We ran r2SCAN meta-GGA on Al$_4$GeS$_7$ (Pmn2$_1$, no. 31) and found that its c-axis hole mass m$_h$,c is 1.8 m_0, its hole effective mass along a is 6.2 m_0 and its hole effective mass along b is 10 m_0.

We ran r2SCAN meta-GGA on Li$_2$NaCl$_3$ (I4/mmm, no. 139) and found that its m$_h$ (∥ ab) is 2.3 m_0 and its c-axis hole mass m$_h$,c is 2.7 m_0.